Computed values

r2SCAN+rVV10 predicts that Cs2YPuS4 (P2/m, #10) has a total spin moment of 5.00 μB/formula unit.
r2SCAN+rVV10 gives Zr3In (Pm-3m, #221) a total spin moment of 0.00 μB/formula unit.
DFT (PBEsol) predicts that Fe2Co (Fmmm, #69) (remark: another spin order may be lower) has a total spin moment of 6.67 μB/formula unit.
DFT (r2SCAN) gives Ta4GeAs3 (Pmm2, #25) a total spin moment of 0.00 μB/formula unit.
DFT (r2SCAN) gives K5Ni2O6 (Immm) a total spin moment of 3.00 μB/formula unit.
r2SCAN+rVV10 predicts that Li2Mg4NiMnO8 (C2/m) has a total spin moment of 5.00 μB/formula unit.
DFT (r2SCAN) gives NaMgAl3 (I-4m2, #119) a total spin moment of 0.00 μB/formula unit.
r2SCAN+D4 predicts that Sb2AsSe (Cm) has a total spin moment of 0.00 μB/formula unit.